Simulation summary

Formula  Symmetry  System  Method  Remark  Result
PdCN2  P63/mmc  -  PBEsol  -  volume 10.9 Å³ per atom
cubic aluminum nitride  F-43m, No. 216  Si_N center, in the growth limit that most favours this defect  r²SCAN with HSE06 band edges  further charges may be stable  formation energy with Fermi level in mid gap 5.81 eV
O5TaV  Cc, No. 9  -  r²SCAN+U  -  formation energy -2.76 eV per atom
Zr2AlN  R-3m  -  r²SCAN  -  volume 16.4 Å³ per atom
Al5RhRu4  P4/mmm, No. 123  -  r²SCAN  -  electrons per atom (filled shells, Ru 4d) 7.6; band centre from the Fermi level (filled shells, Ru 4d) -2.13 eV; electrons per atom (filled shells, Rh 4d) 8.5; band centre from the Fermi level (filled shells, Rh 4d) -2.87 eV; electrons per atom (filled shells, Al 3p) 2.0; band centre from the Fermi level (filled shells, Al 3p) -3.79 eV
BiTe2Y3  Immm, No. 71  -  HSE06  -  calculated band gap 0.00 eV
CaLu2O4  Fd-3m, No. 227  hole carriers  r²SCAN+SOC  The holes are so heavy that they may hop rather than move in bands, which the calculation assumes  Seebeck coefficient at 900 K (doping 1e+18 per cm³) 871 μV/K; Seebeck coefficient at 900 K (doping 1e+19 per cm³) 672 μV/K; Seebeck coefficient at 900 K (doping 1e+20 per cm³) 474 μV/K; Seebeck coefficient at 900 K (doping 1e+21 per cm³) 278 μV/K
hexagonal Co (0001)/bcc W (111)  -  -  r²SCAN+rVV10  -  work of separation 5.34 J/m²; shortest distance across 2.60 Å; contact potential 0.516 eV
AuBa2BrO2  R-3m, No. 166  -  HSE06  -  calculated band gap 3.55 eV
Pt2SeS3  C2/m  holes  r²SCAN+SOC  The undoped crystal's own electrons and holes change the coefficient by 10 μV/K or more up to 10¹⁹ per cm³ at 900 K, and the second set's often at heavier doping and lower temperature too. Those values, of which some even have their sign reversed, hang on the gap, and on giving electrons and holes the same relaxation time. r2SCAN usually makes a gap too narrow. HSE06 gives these bands a gap of 1.45 eV  Seebeck coefficient at 900 K (doping 1e+18 per cm³) -68 μV/K; Seebeck coefficient at 900 K (doping 1e+19 per cm³) 534 μV/K; Seebeck coefficient at 900 K (doping 1e+20 per cm³) 388 μV/K; Seebeck coefficient at 900 K (doping 1e+21 per cm³) 192 μV/K
AlB2Cr2  Cmmm, No. 65  -  r²SCAN  metallic, and in good metals electrons carry most of the heat  electronic thermal conductivity by Wiedemann Franz at 300 K (PBEsol) 78 W/(m K); bulk over shear modulus 1.13; longitudinal sound speed 9.13 km/s; transverse sound speed 5.81 km/s; mean sound speed 6.39 km/s; Debye temperature 901 K; minimum lattice thermal conductivity 2.6 W/(m K)
cadmium diarsenide  Pna2_1, No. 33  -  r²SCAN+rVV10  -  rms displacement along one axis at 298 K (Cd) 0.128 Å; rms displacement along one axis at 298 K (As) 0.109 Å
TlTeI3  P21/c  -  HSE06  -  calculated least direct gap 1.75 eV
LaLiNdO6Sb  P-1, No. 2  -  r²SCAN with the gap of HSE06, with independent particles  -  film's extinction coefficient k at 193 nm 0.15; film's refractive index n at 193 nm 2.66
Cr3GaTe8Zn2  R-3m, No. 166  -  r²SCAN+rVV10  -  rms displacement along one axis at 0 K (Zn) 0.048 Å; rms displacement along one axis at 0 K (Ga) 0.050 Å; rms displacement along one axis at 0 K (Cr) 0.043 Å; rms displacement along one axis at 0 K (Te) 0.037 Å
MnO2Se2Y2  P-4m2, No. 115  -  r²SCAN and HSE06  -  largest longitudinal e 0.32 C/m²; largest longitudinal d 6.1 pC/N; largest shear d 15.8 pC/N; size of hydrostatic d 0.0 pC/N; largest longitudinal g 40.9 mV m/N; largest thickness coupling k2 0.5 %
C26H20N2O2S4  P-1, No. 2  -  r²SCAN+rVV10  -  formation energy -0.08 eV per atom
C26H30N4S4  P-1  -  r²SCAN+rVV10  -  hole mass (at 2° from c) 0.73 m_e; hole mass (at 17° from b) 7.1 m_e; hole mass (at 4° from the normal to the bc plane) 13 m_e
Ba6ZnIn  I4/mmm  -  r²SCAN  -  log moment slope with log volume 2.05; hydrostatic bulk modulus 12.0 GPa
InY5  Cmmm, No. 65  -  r²SCAN  -  elastic constant (C11) 65.0 GPa; elastic constant (C12) 34.1 GPa; elastic constant (C13) 33.0 GPa; elastic constant (C22) 75.4 GPa; elastic constant (C23) 31.9 GPa; elastic constant (C33) 68.0 GPa
SbTe4  R-3m, No. 166  -  r²SCAN  -  root-mean-square Fermi velocity 9.76 10⁵ m/s; plasma frequency along a 6.44 eV; plasma frequency along b 6.44 eV; plasma frequency along c 5.67 eV
BaIn2Pd4  I4/mcm, No. 140  -  r²SCAN  -  interband ε2 (0.5 eV) 53; interband ε2 (0.75 eV) 31; interband ε2 (1 eV) 26; interband ε2 (1.25 eV) 20; interband ε2 (1.5 eV) 18; interband ε2 (2 eV) 13
AuF6GaNa2  C2/m, No. 12  (100) biaxial strain, ε∥ = +1%, ε⊥ = 0  HSE06  doubtful  hole mass (harmonic mean over directions) 6.118 m_e
Cl8Fe2Fr  C2/m, No. 12  -  r²SCAN+U+rVV10  -  field gradient Vzz (Fr) 10.6 ×10²¹ V/m²; field gradient's asymmetry (Fr) 0.17; field gradient Vzz (Fe) 4.49 ×10²¹ V/m²; field gradient's asymmetry (Fe) 0.69
C2In2TiV3  P3m1, No. 156  -  PBEsol  -  lowest optical phonon at the zone centre (negative if imaginary) 68.61 cm⁻¹; resistivity from phonons at 300 K (in the basal plane) 32.30 μΩ cm; resistivity from phonons at 300 K (along c) 49.76 μΩ cm; electron-phonon coupling constant λ 0.201; electrons' mean free path at 300 K 7.562 nm
6H-cadmium(II) iodide  P3m1, No. 156  -  r²SCAN+rVV10  -  electrons per atom (filled shells, Cd 4d) 10; band centre from the valence band top (filled shells, Cd 4d) -7.71 eV; electrons per atom (filled shells, I 5p) 5.5; band centre from the valence band top (filled shells, I 5p) -1.47 eV
CaSc2O4  Fd-3m  -  r²SCAN  -  nearest neighbours (Sc–O) 2.13 Å; nearest neighbours (Ca–O) 2.22 Å
Mg2Cd3Se5  I-4m2  interstitial H  HSE06  -  transition level above valence band (+1/-1) 1.81 eV; transition level below conduction band (+1/-1) 0.45 eV
TaPd3 contact on GaAs (110)  -  -  r²SCAN with HSE06 band edges  this method failed its lab check  electron barrier 0.54 eV; hole barrier 0.69 eV
Cl6Mo  P-31m, No. 162  2 GPa  rev-vdW-DF2  doubtful  electron effective mass 0.71 electron masses
P213 RhSi(100) on P43212 ZnP2(001)  -  -  r²SCAN+rVV10 with HSE06 band edges  this method failed a lab check: a barrier's change between two metals on one substrate  electron barrier 0.936 eV; hole barrier 1.19 eV
monoclinic hafnia  -  (Ca_Hf + Ca_Hf) complex  HSE06  the host may rearrange around Ca_Hf–Ca_Hf(-2); the host may rearrange around Ca_Hf(0)  binding energy (positive if they attract) (Ca_Hf(-2) + Ca_Hf(0) → Ca_Hf–Ca_Hf(-2)) 0.91 eV